1. trigonal Ge₂Mo₃Sn (No. 156): DFT-PBEsol (remark: another spin order may be lower) magnetic moment per formula unit 0.69 μB
2. cubic CoFe₂Ga (No. 216): AM05 net magnetic moment 4.97 μB per formula unit
3. tetragonal Al₅Mn₄Ni (No. 123): DFT-r2SCAN total magnetic moment 0.00 μB per formula unit
4. tetragonal CuIr₂Zr (No. 123): DFT-r2SCAN magnetic moment per formula unit 0.00 μB
5. NaLiSiH6 (P-31c): DFT-r2SCAN magnetic moment 0.00 μB/formula unit
6. tetragonal CoFeLaP₂ (No. 119): DFT-r2SCAN total magnetic moment 0.00 μB/formula unit
7. orthorhombic CdCl₆Mn₂ (No. 58): r2SCAN+U magnetic moment per formula unit 0.00 μB
8. hexagonal Ge₃Hf₂Y₃ (No. 193): DFT-r2SCAN magnetic moment per formula unit 0.00 μB
9. monoclinic O₁₂ScY₇ (No. 15): r2SCAN0 total magnetic moment 0.00 μB/formula unit
10. orthorhombic GePtSr (No. 62): DFT-PBE magnetic moment per formula unit 0.00 μB
11. tetragonal As₂Ca₂OSr₂ (No. 139): DFT-r2SCAN total magnetic moment 0.00 μB/formula unit
12. tetragonal Cu₂PrSn₂ (No. 129): DFT-r2SCAN (remark: other calculations of this phase find no net moment) net magnetic moment 2.43 μB/formula unit
13. monoclinic CO₈Rb₃V (No. 8): DFT-r2SCAN total magnetic moment 0.00 μB/formula unit
14. CdAs (Pbca): r2SCAN+rVV10 magnetic moment 0.00 μB per formula unit
15. monoclinic GeTaTe₆ (No. 12): r2SCAN+rVV10 net moment 0.00 μB per formula unit
16. orthorhombic Ba₂InTe₅Y (No. 36): r2SCAN+rVV10 total spin moment 0.00 μB per formula unit